First-principles data

r2SCAN+rVV10 predicts that KAgPuBr6 (P-31c) has an energy of formation of -1.4 eV/atom.
r2SCAN with spin–orbit coupling gives IrSbSe (P21/c) a r2SCAN gap with the coupling of 0.44 eV.
r2SCAN+rVV10 with HSE06 band edges predicts that a BaSe(100) (Fm-3m)/CaSe(100) (Fm-3m) junction has a valence offset (film less substrate) of -0.134 eV and a conduction offset (film less substrate) of -0.313 eV.
r2SCAN meta-GGA gives In$_{4}$Pd$_{4}$Ba$_{3}$ (Immm) a bulk modulus of 58 GPa.
r2SCAN meta-GGA predicts that Cu$_{2}$CaP$_{2}$ (P4/nmm) has a resistivity times mean free path along worst axis of 55.7 ×10⁻¹⁶ Ω m².
r2SCAN meta-GGA gives Zn$_{5}$Sc$_{3}$ (I4/mmm) a reflectance (450 nm) of 51 %, a reflectance (550 nm) of 49 %, a reflectance (633 nm) of 49 % and a reflectance (650 nm) of 49 %.
DFT (PBEsol) predicts that ZrSc$_{7}$O$_{4}$ (R3m) has a shear modulus of 48 GPa and a Young's modulus of 127 GPa.
r2SCAN meta-GGA predicts that Cu$_{3}$Ag$_{3}$SrBa$_{2}$Si$_{3}$Te$_{12}$ (P1) has an energy of formation of -0.6 eV/atom.